Computed values

Calculations on B1 Ba1 Ir2 Zn2 in P4/mmm with r2SCAN yield a total magnetic moment per formula unit of 0.00 μB. Calculations on Bi2TiO5 in Cmc21 with PBE yield a net magnetic moment of 0.00 μB/formula unit. With r2SCAN+U+rVV10, we obtain for Al2 Br8 Ti1 in C2/c a net moment per formula unit of 0.00 μB. Calculations on C16H28N6O16U2 in P-1 with r2SCAN+rVV10 yield a total spin moment of 0.00 μB/formula unit. Calculations on Nb2 Rh9 V1 in P6_3/mmc with PBE yield a magnetic moment of 0.00 μB/formula unit. Calculations on Ag8Cd4CoSn3Se12S4 in Cm with r2SCAN+rVV10 yield a total magnetic moment of 3.05 μB/formula unit. Calculations on Al24 Mn1 Ti7 in Pm-3m with r2SCAN yield a net magnetic moment of 4.74 μB/formula unit. Calculations on ScMn3Pt12 in P4/mmm with PBEsol yield a total spin moment of 12.22 μB per formula unit. With r2SCAN+rVV10, we obtain for Hf1 O6 Ti2 in Pbcn a magnetic moment of 0.00 μB per formula unit. Calculations on Ca24 Cu1 Mg7 O32 in Fmmm with PBE0 (remark: the magnetic order is undecided) yield a total magnetic moment of 1.00 μB per formula unit. With LDA+SOC, we obtain for Au1 Ce4 Pt3 in Pmm2 (remark: another spin order may be lower) a total magnetic moment of 1.34 μB/formula unit. With r2SCAN, we obtain for Ga1 La1 Si1 in P-6m2 a net magnetic moment of 0.00 μB per formula unit.